Simulation summary

## C12H11ClFeO [P2_1]
r²SCAN+rVV10 results
unit cell volume: 508.6 Å³
number of formula units Z: 2

## MgScCu2 [P6_3/mmc]
DFT-PBEsol results
volume of the unit cell (Z = 2): 130.3 Å³
volume per atom: 16.29 Å³

## LaAuIn3 [I4mm]
PET-OMAD-S (machine-learned potential) results
volume of the conventional unit cell (Z = 2): 249.9 Å³
volume per atom: 24.99 Å³

## CoTe [P4/nmm]
r²SCAN+rVV10 results
unit cell volume: 87.92 Å³
number of atoms in the cell: 4